First-principles data

According to r²SCAN, MgZn3S2Se2 (#5) has a unit cell volume of 350.4 Å³ and a number of formula units Z of 2.
According to PET-OMAD-S (machine-learned potential), SnCN2 (#46) has a unit cell volume of 170.8 Å³ and a number of formula units Z of 4.
At the r²SCAN level, Fe7Co8Sb (#221) shows a unit cell volume of 191.7 Å³ and a number of atoms in the cell of 16.
According to r²SCAN, Nd3BeAlS7 (P63) has a unit cell volume (24 atoms) of 533.3 Å³.
According to HSE, La2Rh4FeBi3 (#115) (remark: not the ground state) has a unit cell volume of 219.7 Å³ and a number of formula units Z of 1.
At the r²SCAN level, ZnCrN2 (#122) shows a unit cell volume (Z = 4) of 179.0 Å³ and a volume per atom of 11.19 Å³.
According to r²SCAN, Rb2Ba3Mo3Re2O20 (I-4) has a unit cell volume (Z = 2) of 1067 Å³.
At the GGA-PBEsol level, B2 YAu (#221) shows a unit cell volume of 44.67 Å³ and a number of formula units Z of 1.